At the r²SCAN+rVV10 level, the Y5Sb4S(001) surface (I4/m) (top layer Y5Sb4S, then Y5Sb4S) shows an E_vac − E_F of 3.64 eV.

According to r²SCAN, the (100) surface of Sr2CuO2ClI (I4mm) (5.9 Å film) has an E_vac − E_F of 4.16 eV.

At the r²SCAN level, AgMgGaTe3 (C2221) shows a cell volume per atom of 31.7 Å³ per atom.

According to r²SCAN, the cubic Ti2C(111) surface has a surface formation energy of 2.47 J m⁻².

At the r²SCAN+rVV10 level, SrBi2O4 (C2/m) (T = 300 K) shows a median MFP of heat-carrying phonons of 13 nm, a median group velocity of heat-carrying phonons of 1.8 km s⁻¹ and a median heat-carrier lifetime of 8.1 ps.

At the PBEsol level, SrHfO3 (R-3) shows a softest optical mode frequency at q = 0 (negative if unstable) of 113.9 cm^-1, an orientationally averaged electronic relative permittivity ε_r,∞ of 3.940, a n_avg (long-wavelength limit, mean over directions) of 1.985 and a signed birefringence (n_ε − n_ω) of -0.098.

At the r²SCAN+rVV10 level, NaEu4S5 (I4/m) shows a local magnetic moment on Eu of 6.65 μ_B.

According to r²SCAN+rVV10, C4H8Br2CuN2O4 (C2/c) has a shortest H–O distance of 0.98 Å, a shortest H–C distance of 1.08 Å, a shortest N–O distance of 1.30 Å, a shortest Cu–O distance of 1.97 Å and a shortest Cu–Br distance of 2.38 Å.